DFT results

## ZrSe2(0001) with a CuInS2(101) overlayer
r²SCAN+rVV10 results
work of separation: 0.21 J m⁻²
shortest interatomic distance across the interface: 3.32 Å
dipole-induced potential shift at the interface: -0.12 eV

## P31c Si3N4(10-10) on I4mm BaSrTi2O6(100) [perovskite (110)]
r²SCAN+rVV10 results
work of separation: 2.96 J m⁻²
shortest interatomic distance across the interface: 1.62 Å
dipole-induced potential shift at the interface: 3.77 eV

## MnTe(0001) with a TlBiS2(0001) overlayer
r²SCAN+rVV10 results
work of separation: 0.42 J m⁻²
shortest interatomic distance across the interface: 3.76 Å
dipole-induced potential shift at the interface: -0.90 eV

## PbBr2(100) with a BaTe(100) overlayer
r²SCAN+rVV10 results
work of separation: 0.316 J m⁻²
shortest interatomic distance across the interface: 3.16 Å
dipole-induced potential shift at the interface: -1.32 eV

## Bi2Ru2O7(111) with a TaTe2(20-1) overlayer
r²SCAN+rVV10 results
work of separation: 0.744 J m⁻²
shortest interatomic distance across the interface: 2.78 Å
contact potential difference: 1.23 eV

## Pm-3m SmRh(100) on I4/mmm Ba4Sb2O(001)
r²SCAN+rVV10 results
remark: this method failed a lab check: work of separation
work of separation: 1.73 J m⁻²

## monoclinic Ga2O3(100) with a MgBe2N2(10-11) overlayer
r²SCAN+rVV10 results
work of separation: 1.75 J m⁻²
shortest interatomic distance across the interface: 1.68 Å
dipole-induced potential shift at the interface: -0.69 eV

## Na2O(110) with a SrBi2O4(100) overlayer
r²SCAN+rVV10 results
work of separation: 0.378 J m⁻²
shortest interatomic distance across the interface: 2.43 Å
dipole-induced potential shift at the interface: 0.405 eV

## Pca21 ZrO2(110) on P-31m SrSb2O6(10-11), fit 3
r²SCAN+rVV10 results
work of separation: 1.90 J m⁻²
shortest interatomic distance across the interface: 1.97 Å
dipole-induced potential shift at the interface: -0.708 eV

## RbI(100) with an Al(100) overlayer
r²SCAN+rVV10 results
remark: this method failed a lab check: work of separation
work of separation: 0.243 J m⁻²

## Pb(001)–SnO2(100) interface
r²SCAN+rVV10 results
remark: this method failed a lab check: a work of adhesion's change between two substrates
work of separation: 0.71 J m⁻²
min(W_sep, 2γ_metal): 0.71 J m⁻²
contact angle (CA): 58 degrees

## TiS2(0001) with a Bi4Si3O12(110) overlayer
r²SCAN+rVV10 results
work of separation: 0.24 J m⁻²
shortest interatomic distance across the interface: 1.63 Å
dipole-induced potential shift at the interface: -1.14 eV

## AgGaSe2(101) with a CdSnAs2(100) overlayer
r²SCAN+rVV10 results
work of separation: 0.62 J m⁻²
shortest interatomic distance across the interface: 2.40 Å
dipole-induced potential shift at the interface: -0.81 eV

## Zr2Si(001) with an Ac(100) overlayer
r²SCAN+rVV10 results
work of separation: 2.00 J m⁻²
shortest interatomic distance across the interface: 3.02 Å
contact potential difference: -2.29 eV

## Pt(001)–B2O3(01−11) interface
r²SCAN+rVV10 results
remark: this method failed a lab check: a work of adhesion's change between two substrates
work of separation: 0.43 J m⁻²
min(W_sep, 2γ_metal): 0.43 J m⁻²
contact angle (CA): 146 degrees

## Fm-3m YN(100) on P63mc CdS(11-20)
r²SCAN+rVV10 results
work of separation: 0.71 J m⁻²
shortest interatomic distance across the interface: 2.36 Å
dipole-induced potential shift at the interface: -1.96 eV

## AuSn(0001) with a K(111) overlayer
r²SCAN+rVV10 results
work of separation: 1.02 J m⁻²
shortest interatomic distance across the interface: 3.13 Å
contact potential difference: -2.34 eV

## P21/c Co2Al9(001) on Fm-3m Co(111)
r²SCAN+rVV10 results
work of separation: 3.78 J m⁻²
shortest interatomic distance across the interface: 2.26 Å
contact potential difference: -0.973 eV

## V2O5(001) with a HfS2(0001) overlayer
r²SCAN+rVV10 results
work of separation: 0.20 J m⁻²
shortest interatomic distance across the interface: 3.12 Å
dipole-induced potential shift at the interface: -0.74 eV

## Bi2Se3(0001) with a SrMg2Sb2(0001) overlayer, fit 2
r²SCAN+rVV10 results
work of separation: 0.409 J m⁻²
shortest interatomic distance across the interface: 2.70 Å
dipole-induced potential shift at the interface: -0.569 eV

## Rb2PtS2(001) with a GdGaO3(001) overlayer
r²SCAN+rVV10 results
work of separation: 0.37 J m⁻²
shortest interatomic distance across the interface: 2.87 Å
dipole-induced potential shift at the interface: 0.81 eV

## Gd2O3(110) with a Zr3Si(110) overlayer
r²SCAN+rVV10 results
remark: this method failed a lab check: work of separation
work of separation: 1.89 J m⁻²

## Ia-3 Sc2O3(110) on Fm-3m RbF(100)
r²SCAN+rVV10 results
work of separation: 0.79 J m⁻²
shortest interatomic distance across the interface: 2.08 Å
dipole-induced potential shift at the interface: 1.97 eV

## SrZn2P2(0001) with a KPrS2(0001) overlayer
r²SCAN+rVV10 results
work of separation: 0.33 J m⁻²
shortest interatomic distance across the interface: 3.32 Å
dipole-induced potential shift at the interface: -1.63 eV

## Tl(0001)–SnO2(110) interface
r²SCAN+rVV10 results
remark: this method failed a lab check: a work of adhesion's change between two substrates
work of separation: 1.03 J m⁻²
min(W_sep, 2γ_metal): 0.938 J m⁻²
contact angle (CA): 0 degrees

## NiAl(110) with a Mo3Te4(01-12) overlayer
r²SCAN+rVV10 results
work of separation: 0.96 J m⁻²
shortest interatomic distance across the interface: 2.49 Å
contact potential difference: 0.31 eV

## Im-3m Ta(111) on Fm-3m Rh(111)
r²SCAN+rVV10 results
work of separation: 5.40 J m⁻²
shortest interatomic distance across the interface: 2.45 Å
contact potential difference: -1.29 eV

## Ta2N(10-10) with a MnPt(101) overlayer
r²SCAN+rVV10 results
work of separation: 3.78 J m⁻²
shortest interatomic distance across the interface: 2.20 Å
contact potential difference: 0.74 eV

## ZrMo2(110) with a Mo3B2(110) overlayer
r²SCAN+rVV10 results
work of separation: 5.60 J m⁻²
shortest interatomic distance across the interface: 2.21 Å
contact potential difference: 1.23 eV

## AlInP2(112) [zincblende (110)] with a Mo5Si3(110) overlayer
r²SCAN+rVV10 results
remark: this method failed a lab check: work of separation
work of separation: 2.53 J m⁻²

## InGaP2(112) [zincblende (110)] with a CdZnTe2(100) [zincblende (110)] overlayer
r²SCAN+rVV10 results
work of separation: 0.56 J m⁻²
shortest interatomic distance across the interface: 2.27 Å
dipole-induced potential shift at the interface: -0.41 eV

## I4/mmm Ba2ZrO4(001) on F-43m InP(100)
r²SCAN+rVV10 results
work of separation: 1.02 J m⁻²
shortest interatomic distance across the interface: 2.15 Å
dipole-induced potential shift at the interface: -2.27 eV